DFT results

We ran r2SCAN meta-GGA on RbBa3Zr4O12 in Im-3m (remark: the magnetic order is undecided) and found that its magnetic moment is 1.0 μB per formula unit.

We ran DFT (PBEsol) on tetragonal PbPd5CsS2 in P4/mmm and found that its magnetic moment is 0.00 μB per formula unit.